Calculated properties

* O12P4RbTm [P21/c, #14], barium on the rubidium site: r²SCAN with HSE06 band edges (remark: 4f levels left out) (+/-) thermodynamic transition level above the valence band edge 5.69 eV, (+/-) thermodynamic transition level below the conduction band edge 1.89 eV
* 3R-molybdenum ditelluride [R3m, #160], antimony on the tellurium site, 3a (0, 0, 0.42): r²SCAN+rVV10 with HSE06 band edges (0/-) thermodynamic transition level above the valence band edge 0.08 eV, (0/-) thermodynamic transition level below the conduction band edge 1.17 eV
* MgO6Sr2Te [C2/m, #12], fluorine on the oxygen site, Wyckoff 8j, x = 0.02, y = 0.26, z = 0.28: HSE (remark: further charges may be stable) (+/-) thermodynamic transition level above the valence band edge 3.52 eV, (+/-) thermodynamic transition level below the conduction band edge 1.07 eV
* 4H-SiC [P63mc], Zn on C's site, site 2b at 1/3 2/3 0.44: DD-RSH-CAM (remark: further charges may be stable) (4+/3+) thermodynamic transition level above the valence band edge 0.48 eV, (4+/3+) thermodynamic transition level below the conduction band edge 2.88 eV, (3+/2+) thermodynamic transition level above the valence band edge 0.78 eV, (3+/2+) thermodynamic transition level below the conduction band edge 2.58 eV, (2+/+) thermodynamic transition level above the valence band edge 1.09 eV, (2+/+) thermodynamic transition level below the conduction band edge 2.27 eV
* K2AgAs3Se6 [P21/c], Ag vacancy: HSE (remark: further charges may be stable) (0/-) thermodynamic transition level above the valence band edge 0.46 eV, (0/-) thermodynamic transition level below the conduction band edge 1.68 eV
* BaCF2O3Zn [P63/m, #176], oxygen monovacancy: r²SCAN with HSE06 band edges (remark: further charges may be stable) (2+/0) thermodynamic transition level above the valence band edge 2.77 eV, (2+/0) thermodynamic transition level below the conduction band edge 4.37 eV, (0/-) thermodynamic transition level above the valence band edge 6.06 eV, (0/-) thermodynamic transition level below the conduction band edge 1.09 eV, (-/2-) thermodynamic transition level above the valence band edge 6.72 eV, (-/2-) thermodynamic transition level below the conduction band edge 0.42 eV
* SiP2O7 [P63/m], V on Si's site: r²SCAN with HSE06 band edges (+/0) thermodynamic transition level above the valence band edge 2.15 eV, (+/0) thermodynamic transition level below the conduction band edge 6.04 eV, (0/-) thermodynamic transition level above the valence band edge 3.98 eV, (0/-) thermodynamic transition level below the conduction band edge 4.20 eV, (-/2-) thermodynamic transition level above the valence band edge 6.85 eV, (-/2-) thermodynamic transition level below the conduction band edge 1.33 eV
* Li4UO5 (lithium uranium oxide) [I4/m, #87], interstitial hydrogen atom: r²SCAN with HSE06 band edges (+/0) thermodynamic transition level above the valence band edge 2.62 eV, (+/0) thermodynamic transition level below the conduction band edge 1.41 eV
* MgZn2Te3 (magnesium zinc telluride) [Cc, #9], thulium on the zinc site, 4a (0.0, 0.25, 0.5): HSE (remark: 4f levels left out) (+/-) thermodynamic transition level above the valence band edge 2.11 eV, (+/-) thermodynamic transition level below the conduction band edge 0.48 eV
* norsethite barium magnesium carbonate [R-3c, #167], barium self-interstitial: HSE (remark: further charges may be stable) (2+/+) thermodynamic transition level above the valence band edge 4.27 eV, (2+/+) thermodynamic transition level below the conduction band edge 2.01 eV
* grossular (Al2Ca3O12Si3), silicon monovacancy: r²SCAN with HSE06 band edges (remark: further charges may be stable) (3-/4-) thermodynamic transition level above the valence band edge 4.85 eV, (3-/4-) thermodynamic transition level below the conduction band edge 2.21 eV
* hafnium trisulfide [Cmcm, #63], fluorine on the sulfur site, Wyck. 4c, x/a = 0, y/b = 0.72, z/c = 0.25: HSE (+/-) thermodynamic transition level above the valence band edge 1.44 eV, (+/-) thermodynamic transition level below the conduction band edge 0.35 eV
* ScInS3 (scandium indium sulfide) [Cmc21, #36], sulfur on the indium site: r²SCAN+rVV10 with HSE06 band edges (0/-) thermodynamic transition level above the valence band edge 1.13 eV, (0/-) thermodynamic transition level below the conduction band edge 1.54 eV
* hafnon (hafnium silicate), oxygen monovacancy: HSE (2+/+) thermodynamic transition level above the valence band edge 2.98 eV, (2+/+) thermodynamic transition level below the conduction band edge 4.25 eV, (+/0) thermodynamic transition level above the valence band edge 3.08 eV, (+/0) thermodynamic transition level below the conduction band edge 4.16 eV
* rock-salt barium selenide [Fm-3m, #225], interstitial lithium atom: HSE (+/0) thermodynamic transition level above the valence band edge 2.77 eV, (+/0) thermodynamic transition level below the conduction band edge 0.04 eV
* CdZn3Te4 (cadmium zinc telluride) [P-43m, #215], cobalt on the zinc site: r²SCAN+rVV10 with HSE06 band edges (0/-) thermodynamic transition level above the valence band edge 1.38 eV, (0/-) thermodynamic transition level below the conduction band edge 0.66 eV